NpP₂S₇ (Fddd, orthorhombic) | r2SCAN+rVV10 | cell volume: 4086 Å³ | number of formula units Z: 16
Hf4WSi5 (R-3m) | r²SCAN | unit cell volume (hexagonal axes, Z = 3): 549.4 Å³
CrFe₅Al₄ (P4/mmm, tetragonal) | PET-OMat-S (machine-learned potential) | volume of the unit cell: 116.1 Å³ | number of formula units Z: 1
Sr₃Mg₂Au₄ (C2/m, monoclinic) | r²SCAN | unit cell volume (18 atoms): 473.9 Å³ | volume per atom: 26.33 Å³
LiMgInO₃ (Imm2, orthorhombic) | GGA-PBEsol | unit cell volume (Z = 2): 122.5 Å³
Cs₃In₄Bi₄ (I4/mmm, tetragonal) | r2SCAN+rVV10 | unit-cell volume: 877.4 Å³ | number of atoms in the cell: 22 | volume per atom: 39.88 Å³
Ca₂MnH₆ (Fm3̄m, cubic) | r²SCAN | volume of the unit cell: 354.2 Å³ | number of formula units Z: 4
β-SbO₂ | MACE-MPA-0 (machine-learned potential) | volume of the unit cell: 332.1 Å³ | number of atoms in the cell: 24 | volume per atom: 13.84 Å³